Simulation summary

DFT (PBE) predicts that MnMoCS (space group P-6m2) has a unit-cell volume (Z = 2) of 95.34 Å³ and a volume per atom of 11.92 Å³.
r2SCAN meta-GGA gives monoclinic F6 Sc1 Tl3 (space group C2/c) a unit-cell volume of 750.0 Å³, a number of atoms in the cell of 40 and a volume per atom of 18.75 Å³.
DFT (PBEsol) predicts that C49 HfSi2 (space group Cmcm) has a unit-cell volume of 190.7 Å³, a number of atoms in the cell of 12 and a volume per atom of 15.89 Å³.
r2SCAN meta-GGA gives tetragonal Pr4 Sb1 Te3 (space group I4/mmm) a unit-cell volume of 530.9 Å³ and a number of atoms in the cell of 16.
r2SCAN meta-GGA predicts that orthorhombic Al2 O5 Pb2 (space group Immm) has a unit-cell volume (18 atoms) of 369.4 Å³.
MACE-MPA-0 (machine-learned potential) predicts that orthorhombic Ir2 Mo3 Ni1 (space group Amm2) has a unit-cell volume of 171.8 Å³ and a number of formula units Z of 2.
DFT (PBEsol) gives trigonal C1 Hf1 N3 Ta3 (space group P3m1) a unit-cell volume (8 atoms) of 86.16 Å³.
PBEsol+D3(BJ) predicts that monoclinic Ag2 Se1 Sn1 Te3 Zn1 (space group Cm) has a unit-cell volume (Z = 2) of 456.7 Å³ and a volume per atom of 28.54 Å³.
r2SCAN meta-GGA gives orthorhombic C1 Zn1 Zr2 (space group Cmcm) a unit-cell volume of 261.6 Å³, a number of formula units Z of 4 and a volume per atom of 16.35 Å³.
r2SCAN+rVV10 predicts that rhombohedral Al1 Te2 (space group R-3m) has a unit-cell volume (hexagonal axes, 18 atoms) of 581.8 Å³.
DFT-LDA gives CrB-type scandium monosilicide (space group Cmcm) a unit-cell volume (8 atoms) of 137.6 Å³.
r2SCAN+rVV10 predicts that Pb2OI2 (space group C2/m) has a unit-cell volume (Z = 4) of 614.2 Å³.